r²SCAN predicts that tetragonal Al5Ag in P4/mmm has a states at the Fermi level per eV per atom of its element (Ag 4d) of 0.067 and a states at the Fermi level per eV per atom of its element (Al 3p) of 0.24.
HSE06 predicts that Sr4CrMoO8 in C2/m has a calculated band gap of 1.76 eV.
r2SCAN+rVV10 predicts that cubic Cr2MnTe4 in Fd-3m has a mean Bader charge (Mn) of 0.95 e, a mean Bader charge (Cr) of 1.04 e and a mean Bader charge (Te) of -0.76 e.
HSE06 predicts that orthorhombic AuAs2 in Pnnm has a calculated band gap with spin-orbit coupling of 0.00 eV.
r²SCAN predicts that the Mössbauer signal from 99Ru nuclei in rhombohedral Ru3Sc3Pa in R3m has an isomer shift against Ru metal (Ru) of -0.05 mm/s, a quadrupole coupling (Ru) of 1.12 mm/s, a field gradient Vzz (Ru) of 14.5 ×10²¹ V/m² and a field gradient's asymmetry (Ru) of 0.21.
PET-OMat-S (machine-learned potential) gives trigonal Zn2TlRbP2 in P-3m1 an energy of formation of -0.26 eV/atom.
PBEsol gives rhombohedral Zn3BeTeS3 in R3m a bulk modulus of 72 GPa.
r²SCAN gives hexagonal Rh6SrSb4 in P-6m2 a permittivity at 633 nm (ε1) of 5.9 and a permittivity at 633 nm (ε2) of 21.